DFT results

hybrid DFT (HSE06) gives the CdS(100) [F-43m]/InAs(100) [F-43m] interface, fit 4 a valence offset (film less substrate) of -1.05 eV.
r2SCAN+rVV10 with HSE06 band edges gives the CdS(10-10) [P63mc]/MoTe2(0001) [P63/mmc] interface a valence offset (film less substrate) of -1.16 eV and a conduction offset (film less substrate) of -0.179 eV. When the interface of MoTe2 with CdS is measured, the valence band offset is 0.9 eV (MoTe2's edge is the higher, CdS(0001) film on MoTe2(0001), photoemission).
r2SCAN+rVV10 with HSE06 band edges gives P63mc InN(11-20) on I-42d AgGaSe2(101) a valence offset (film less substrate) of -0.31 eV and a conduction offset (film less substrate) of -1.02 eV.
r2SCAN+rVV10 with HSE06 band edges gives the YCuS2(100) [Pnma]/HgCdTe2(001) [P-4m2] [zincblende (100)] interface a valence offset (film less substrate) of -1.25 eV and a conduction offset (film less substrate) of 0.97 eV.